Calculations on hexagonal Pt2B(0001) on a monoclinic YNbO4(010) substrate with r2SCAN+rVV10 (remark: this method failed a lab check: work of separation) yield a work of separation of 0.79 J m-2.

With r2SCAN, we obtain for Fe3WSc2 (P6_3/mmc) a product of resistivity and electron mean free path along the least favourable axis of 23.9 ×10⁻¹⁶ Ω m².

Calculations on LuNa3Cl6 (R3) with r2SCAN+SOC yield an average volume per atom of 25 A^3/atom.

Calculations on La4O4Se2S (Amm2) (at 600 K) with r2SCAN yield an intragranular κ_lat along the a axis (grain size 100 nm) of 2.0 W/mK, a b-axis lattice thermal conductivity of a single 100 nm grain of 2.5 W/mK and a κL along c in a single 100 nm grain of 0.84 W/mK.

Calculations on VTiSr3O7 (I4mm) with r2SCAN+U yield a computed Eg^dir of 0.84 eV.

Calculations on CuIr4La2Ge3 (P-4m2) with r2SCAN yield a Cu quadrupolar coupling constant CQ (absolute value) of 6.77 MHz and a highest-frequency Cu NQR line of 3.39 MHz.

Calculations on n-butane (C4H10) (-3.6% isotropic strain within the (001) plane) with SCC-DFTB+LJ (tight binding) yield an electron band mass of 1.13 mₑ.

With r2SCAN+rVV10 with HSE06 band edges, we obtain for W-site Al in 2H-tungsten(IV) selenide (remark: further charges may be stable) a no. of unpaired e⁻ (charge 0) of 1.